Calculated properties

GaInSbAs (#160) by r²SCAN -> unit cell volume (hexagonal axes) 347.1 Å³, number of formula units Z 3
GaNiIrFe (#216) by r²SCAN -> unit cell volume (Z = 4) 205.1 Å³
AgAsSe2 (#166) by LDA -> unit cell volume (hexagonal axes, Z = 3) 241.7 Å³
zinc blende gallium monophosphide (#216) by GGA-PBEsol -> unit cell volume 160.7 Å³, number of atoms in the cell 8, volume per atom 20.09 Å³
Ga2SbTe4 (#87) by GGA-PBEsol -> unit cell volume (14 atoms) 417.7 Å³
Sr5P3O12 (#2) by GGA-PBEsol (remark: doubtful) -> unit cell volume (20 atoms) 238.0 Å³
AuRhSe4 (C2/m) by r²SCAN -> unit cell volume (Z = 2) 255.0 Å³
In3Ni2 (#164) by GGA-PBE -> unit cell volume (5 atoms) 91.35 Å³, volume per atom 18.27 Å³
Ta3B4 (#71) by GGA-PBE -> unit cell volume 145.9 Å³, number of formula units Z 2
SrAu2Cd (R-3m) by LDA -> unit cell volume (hexagonal axes, 12 atoms) 280.0 Å³
PdRh3Ge4 (#6) by r²SCAN -> unit cell volume (Z = 1) 122.9 Å³
Al2PtRh (#123) by SevenNet-0 (machine-learned potential) (remark: doubtful: it relaxed to a cell whose proportions differ from the given one's by over 8%) -> unit cell volume (Z = 1) 56.17 Å³
Ir3La (#166) by optB88-vdW -> unit cell volume (hexagonal axes) 678.6 Å³, number of atoms in the cell 36, volume per atom 18.85 Å³
Sn2S3Se (P3m1) by optB88-vdW -> unit cell volume (6 atoms) 147.4 Å³
Cd2CrBa2Sb2O2 (#139) by r²SCAN -> unit cell volume 413.3 Å³, number of formula units Z 2
SnV3 (#63) by r²SCAN -> unit cell volume (16 atoms) 248.2 Å³